Calculated properties

crystal  space group  method  density of states at the Fermi level [per eV per atom]
MgTi4Pt5  P4/mmm  DFT (r2SCAN)  0.49
Pt2InSn2  P63/mmc  DFT (r2SCAN)  0.34
Sc3Pd12Cu  P4/mmm  DFT (r2SCAN)  0.82
Ti2Ta2Zn  Fmmm  DFT (r2SCAN)  0.92
Sr3YZn4  P4/mmm  DFT (r2SCAN)  0.64
LaCu2AlSi  P4/nmm  DFT (r2SCAN)  0.41
La5Al3  I4/mcm  DFT (r2SCAN)  0.97
CaCo6P4  P-6m2  DFT (r2SCAN)  0.39
Co2AlB2  P4/mbm  DFT (r2SCAN)  0.33
BaIr12B6  R-3m  DFT (r2SCAN)  0.69
Hf10CuSb5  I422  DFT (r2SCAN)  0.48
Cu4Te3S  Pmn2_1  DFT (r2SCAN)  0.69
PdTi5S10  P-1  DFT (r2SCAN)  0.18
Pd6AgAu5  Cmmm  DFT (r2SCAN)  0.58
Cu6FeGeS8  F-43m  DFT (r2SCAN)  0.48
Ni3AsS  Pmc21  DFT (r2SCAN)  0.73
NbWPd6  Pmm2  DFT (r2SCAN)  0.58
Mg8NiPt2  C2/m  DFT (r2SCAN)  0.36
Li3PuTi2Se6  C2/m  DFT (r2SCAN)  0.17
ScZrFeCu  F-43m  DFT (r2SCAN)  0.88
Y6Zn5Sn  Cmmm  DFT (r2SCAN)  0.80
PuRu2Si2  I4/mmm  DFT (r2SCAN)  0.45
PuPt5  P6/mmm  DFT (r2SCAN)  0.87
RbMn5Se8  C2/m  DFT (r2SCAN)  0.45
Ni6Zn2CN  P4/mmm  DFT (r2SCAN)  0.55
Sc3RuRh2  P4/mmm  DFT (r2SCAN)  0.38
PdVSe4  Cm  r²SCAN+rVV10  0.15
ZrWIr6  P-6m2  DFT (r2SCAN)  0.39
Ca2Pd3PtSb4  P-4m2  DFT (r2SCAN)  0.40
ScNi  Pnma  DFT (r2SCAN)  0.70
Au3O4  P21/c  DFT (r2SCAN)  0.37
LaYMg  I4mm  DFT (r2SCAN)  0.86